Computed values

r2SCAN meta-GGA predicts that La2Cu2Au [C2/m] has an avg. Bader charge (La) of 1.38 e, an avg. Bader charge (Cu) of -0.74 e and an avg. Bader charge (Au) of -1.28 e.